First-principles data

r²SCAN+rVV10 predicts that Ba(N3)2 (P21/m) has a volume of the conventional unit cell (14 atoms) of 222.2 Å³.
vdW-DF3-opt1 predicts that delafossite PdCoO2 (R-3m) has a volume of the conventional unit cell (hexagonal axes) of 121.2 Å³ and a number of formula units Z of 3.
PET-OMAD-S (machine-learned potential) predicts that monoclinic CaC2-III has a volume of the conventional unit cell of 188.3 Å³ and a number of formula units Z of 4.
r²SCAN gives tetragonal MnAg2GeSe4 (I-42m) a volume of the conventional unit cell (Z = 2) of 408.4 Å³.
r²SCAN gives ZrRhGe (P-62m) a volume of the conventional unit cell of 149.7 Å³ and a number of formula units Z of 3.
r²SCAN gives monoclinic SnHfMg4O8 (C2/m) a volume of the conventional unit cell of 325.7 Å³ and a number of atoms in the cell of 28.
r²SCAN predicts that monoclinic CdHgS2 (Cm) has a volume of the conventional unit cell of 411.3 Å³ and a number of formula units Z of 4.
r²SCAN+SOC gives orthorhombic Mo2TaTi (Cmcm) a volume of the conventional unit cell of 259.2 Å³ and a number of formula units Z of 4.